Calculated properties

Cr₂O₈PbRb₂ (space group No. 166) | r2SCAN shifted to the HSE06 gap | ordinary refractive index at 589 nm: 2.16 | refractive index along the c axis at 589 nm: 2.09
Cl₂TeTl₄ (space group No. 122) | r2SCAN+rVV10 shifted to the HSE06 gap | ordinary refractive index at 589 nm: 3.43 | refractive index along the c axis at 589 nm: 3.22
Ac₂K₃PuSe₆ (space group No. 12) | r2SCAN+rVV10 shifted to the HSE06 gap | refractive index at 589 nm normal to the ab plane: 2.05 | refractive index at 589 nm for light polarized along b: 2.18 | refractive index at 589 nm for light polarized along a: 2.18
ScHCl2 (space group P63/mmc) | r2SCAN+rVV10 shifted to the HSE06 gap | ordinary refractive index at 589 nm: 2.24 | refractive index along the c axis at 589 nm: 2.04
GaLa₂O₇Sb (space group No. 74) | r2SCAN shifted to the HSE06 gap | refractive index at 589 nm for light polarized along a: 2.05 | refractive index at 589 nm for light polarized along b: 2.02 | refractive index along the c axis at 589 nm: 2.03
Cl₆KLiSn (space group No. 163) | r2SCAN+rVV10 shifted to the HSE06 gap | ordinary refractive index at 589 nm: 1.73 | refractive index along the c axis at 589 nm: 1.72
AgF₅Fe (space group No. 15) | r2SCAN+U shifted to the HSE06 gap | n(589 nm) at 22° from the a axis: 1.64 | refractive index at 32° from [001] at a wavelength of 589 nm: 1.88 | refractive index at 589 nm for light polarized along b: 2.04
BiCl₆Sb (space group No. 1) | r2SCAN shifted to the HSE06 gap + spin-orbit coupling | refractive index at 589 nm for light polarized at 24° to b: 2.07 | refractive index at 23° from [001] at a wavelength of 589 nm: 2.23 | n(589 nm) at 22° from the a axis: 2.31
H₆IKN₂ (space group No. 15) | r2SCAN+rVV10 shifted to the HSE06 gap | refractive index nearly perpendicular to (100) at a wavelength of 589 nm: 1.67 | refractive index at 589 nm for light polarized along b: 1.69 | refractive index at 4° from [001] at a wavelength of 589 nm: 1.73
B₂O₆RuSr (space group No. 148) | r2SCAN shifted to the HSE06 gap | ordinary refractive index at 589 nm: 2.27 | refractive index along the c axis at 589 nm: 1.96
C₁₇H₁₉ClN₂O (space group No. 2) | r2SCAN+rVV10 shifted to the HSE06 gap | n(589 nm) at 18° from the a axis: 1.58 | refractive index at 41° from [001] at a wavelength of 589 nm: 1.96 | refractive index at 589 nm for light polarized at 54° to b: 2.60
F₇InMnZr (space group No. 63) | r2SCAN+U shifted to the HSE06 gap | refractive index at 589 nm for light polarized along a: 1.70 | refractive index at 589 nm for light polarized along b: 1.70 | refractive index along the c axis at 589 nm: 1.69
Rb2Sc2SnS6 (space group C2/m) | r2SCAN+rVV10 shifted to the HSE06 gap | refractive index at 589 nm normal to the ab plane: 2.26 | refractive index at 589 nm for light polarized along b: 2.57 | refractive index at 589 nm for light polarized along a: 2.58
AcClI₂ (space group No. 63) | r2SCAN+rVV10 shifted to the HSE06 gap | refractive index at 589 nm for light polarized along a: 2.10 | refractive index at 589 nm for light polarized along b: 2.02 | refractive index along the c axis at 589 nm: 2.16
AgCu3O2 (space group R-3m) | r2SCAN shifted to the HSE06 gap | ordinary refractive index at 589 nm: 3.06 | refractive index along the c axis at 589 nm: 2.67
Br₂Ca₂CuO₂ (space group No. 139) | r2SCAN+rVV10 shifted to the HSE06 gap | ordinary refractive index at 589 nm: 2.17 | refractive index along the c axis at 589 nm: 1.87
Pr3AsS5Cl2 (space group Cc) | r2SCAN shifted to the HSE06 gap | refractive index at 28° from [001] at a wavelength of 589 nm: 2.54 | refractive index at 589 nm for light polarized along b: 2.55 | n(589 nm) at 19° from the a axis: 2.60
Ca₂GdO₆Ru (space group No. 7) | r2SCAN shifted to the HSE06 gap | refractive index nearly perpendicular to (100) at a wavelength of 589 nm: 2.27 | refractive index at 589 nm for light polarized along b: 2.33 | refractive index at 9° from [001] at a wavelength of 589 nm: 2.34
GaInS₄Zn (space group No. 82) | r2SCAN shifted to the HSE06 gap | ordinary refractive index at 589 nm: 2.44 | refractive index along the c axis at 589 nm: 2.43
As₂BaGa₂ (space group No. 14) | r2SCAN+rVV10 shifted to the HSE06 gap | n(589 nm) at 11° from the a axis: 4.16 | refractive index at 14° from [001] at a wavelength of 589 nm: 4.57 | refractive index at 589 nm for light polarized along b: 4.87
As₂Mg (space group No. 98) | r2SCAN shifted to the HSE06 gap | ordinary refractive index at 589 nm: 3.69 | refractive index along the c axis at 589 nm: 3.62
ordered K₀.₅Na₁.₅CuAs (space group No. 6) | r2SCAN shifted to the HSE06 gap | n(589 nm) at 38° from the a axis: 2.76 | refractive index at 51° from [001] at a wavelength of 589 nm: 3.38 | refractive index at 589 nm for light polarized along b: 5.36
C₂O₆PbRb₂ (space group No. 166) | r2SCAN shifted to the HSE06 gap | ordinary refractive index at 589 nm: 1.80 | refractive index along the c axis at 589 nm: 1.63
Dy₂SbTe₆Tl₃ (space group No. 12) | r2SCAN+rVV10 shifted to the HSE06 gap | n(589 nm) at 25° from the a axis: 4.27 | refractive index at 43° from [001] at a wavelength of 589 nm: 4.82 | refractive index at 589 nm for light polarized along b: 5.12